[r2SCAN] Sc3CoGa5 in #38: volume of the unit cell (18 atoms) = 304.4 Å³
[r2SCAN+rVV10] ordered CoSBr0.5Cl0.5 in #25: volume of the unit cell (6 atoms) = 111.7 Å³
[rev-vdW-DF2] ReWSe4 in #164: volume of the unit cell (12 atoms) = 244.1 Å³
[SevenNet-l3i5 (machine-learned potential)] Hf3Ir4Si4 in #71: volume of the unit cell = 347.2 Å³, number of atoms in the cell = 22
[r2SCAN] KNaLaTaO5 in #129: volume of the unit cell (Z = 2) = 278.1 Å³, volume per atom = 15.45 Å³
[PBEsol] Sc5Rh in #12: volume of the unit cell (12 atoms) = 254.4 Å³
[r2SCAN+rVV10] anti-K2NiF4-type Ba4Bi2O: volume of the unit cell = 516.0 Å³, number of formula units Z = 2, volume per atom = 36.86 Å³
[SevenNet-0+D3(BJ) (machine-learned potential)] InGa2Al2P3Sb2 in #5: volume of the unit cell = 968.2 Å³, number of formula units Z = 4, volume per atom = 24.20 Å³
[SevenNet-l3i5 (machine-learned potential)] Ta3Ge2Si4 in #21: volume of the unit cell = 276.2 Å³, number of formula units Z = 2, volume per atom = 15.35 Å³
[LDA] Sr3AsBr3 in Pm-3m: volume of the unit cell (Z = 1) = 225.6 Å³, volume per atom = 32.23 Å³
[r2SCAN+rVV10] LiCaScN2 in #36: volume of the unit cell (Z = 4) = 264.0 Å³
[PBEsol] calcium hafnate (CaHfO3) in #148: volume of the unit cell (hexagonal axes) = 399.6 Å³, number of atoms in the cell = 30, volume per atom = 13.32 Å³
[PBE] NaAu3Bi2 in P3m1: volume of the unit cell (6 atoms) = 157.0 Å³
[r2SCAN] zirconium carbosulfide (Zr2CS) in #166: volume of the unit cell (hexagonal axes, Z = 3) = 187.8 Å³, volume per atom = 15.65 Å³
[PET-OMAD-S (machine-learned potential)] AuCu3-type ScPd3: volume of the unit cell = 61.46 Å³, number of atoms in the cell = 4
[MS-PBEl] Rh3Sb in #139: volume of the unit cell (8 atoms) = 120.4 Å³
[rev-vdW-DF2] SrCaAs4O8 in Cm: volume of the unit cell = 453.5 Å³, number of atoms in the cell = 28
[LDA] Cu2Sb in P4/nmm: volume of the unit cell = 91.62 Å³, number of atoms in the cell = 6
[r2SCAN] EuCdB5O10 in #14: volume of the unit cell = 650.8 Å³, number of atoms in the cell = 68
[r2SCAN+U] Ni4O5 in I4/m: volume of the unit cell (18 atoms) = 171.0 Å³, volume per atom = 9.500 Å³
[HSEsol] B2 cesium bromide: volume of the unit cell (2 atoms) = 76.70 Å³
[PBEsol] CsLiSnBr4Cl2 in #5: volume of the unit cell (Z = 2) = 626.6 Å³
[SevenNet-l3i5 (machine-learned potential)] TaMoRh2 in #123: volume of the unit cell = 185.9 Å³, number of atoms in the cell = 12, volume per atom = 15.49 Å³
[MACE-MPA-0 (machine-learned potential)] Nb2Co2NiPtSi4 in #21: volume of the unit cell (Z = 2) = 264.6 Å³
[r2SCAN] Zr2RhZn in #123: volume of the unit cell = 72.00 Å³, number of atoms in the cell = 4
[r2SCAN] NbCo3Pt4 in P4/mmm: volume of the unit cell (Z = 1) = 112.3 Å³, volume per atom = 14.04 Å³
[MACE-MPA-0 (machine-learned potential)] LaNiSb2 in #129: volume of the unit cell (8 atoms) = 200.0 Å³
[MEAM (force field)] NiAl2 in #71: volume of the unit cell (Z = 2) = 79.95 Å³
[r2SCAN] Cr4NiGa3 in #115: volume of the unit cell (Z = 1) = 111.3 Å³
[r2SCAN] Au2AlO2 in P-3m1: volume of the unit cell (Z = 1) = 60.55 Å³
[r2SCAN+U] CuMnVO4 in Cmcm: volume of the unit cell (28 atoms) = 325.6 Å³
[r2SCAN+rVV10] tantalum oxytribromide (TaOBr3) in #11: volume of the unit cell (10 atoms) = 283.2 Å³, volume per atom = 28.32 Å³